With HSE06, we obtain for Cu on Zn's site in CuZn2AlSe4 (space group I-42m) a transition level above valence band (0/-1) of 0.47 eV and a transition level below conduction band (0/-1) of 1.77 eV. With r²SCAN, we obtain for hexagonal Sn₂Pt₄YLa (space group #187) a mean Bader basin volume (La) of 20.4 Å³, a mean Bader basin volume (Y) of 14.4 Å³, a mean Bader basin volume (Pt) of 23.7 Å³ and a mean Bader basin volume (Sn) of 19.8 Å³. Calculations on orthorhombic CdRb₂O₂ (space group #72) with AM05 yield a calculated smallest direct gap of 1.365 eV. Calculations on monoclinic ordered TiSi₀.₂₅Ge₀.₇₅ (space group #8) with PET-MAD-S 1.6 (machine-learned potential) yield a volume of 15.7 Å³ per atom. Calculations on tetragonal ZnBeGe₂As₄ (space group #121) (calculated at 600 K) with r²SCAN yield a cubic forces at classical thermal displacements percent of harmonic of 23, a four phonon percent of heat carrying phonons scattering of 15 and a tunnelling percent of conductivity of 1. Calculations on C6H6N2O (space group P21/c) with r2SCAN+rVV10 yield an energy of formation of -0.19 eV per atom. With r²SCAN, we obtain for rhombohedral Ru₃NiY₂ (space group #166) a plasma frequency of 3.45 eV, a rms Fermi velocity of 4.08 ×10⁵ m/s, a resistivity times mean free path of 18.8 ×10⁻¹⁶ Ω m², a lowest plasma frequency of 1.54 eV, a highest plasma frequency of 4.08 eV and a resistivity times mean free path along best axis of 13.6 ×10⁻¹⁶ Ω m². Calculations on orthorhombic ZnLaMg₄ (space group #51) with v2-sregTM yield a density of states within about 0.4 eV of the Fermi level of 0.536 states/eV per atom. With r²SCAN, we obtain for Ba10LaBi9O30 (space group P-1) an electron mass (at 13° from a) of 0.32 m_e, an electron mass (at 23° from b) of 1.3 m_e and an electron mass (at 22° from the normal to the ab plane) of 1.9 m_e. With r2SCAN + SOC, we obtain for La2ZnSnS5 (space group Cmc21) a valence spin splitting of 5 meV and a conduction spin splitting of 0.00 meV. Calculations on monoclinic SnTiCsCl₆ (space group #5) with r2SCAN+U+rVV10 yield a magnetisation of 0.040 T. With PBEsol, we obtain for tetragonal MgSrSb (space group #139) a lowest optical phonon at the zone centre (negative if imaginary) of 63.65 cm⁻¹.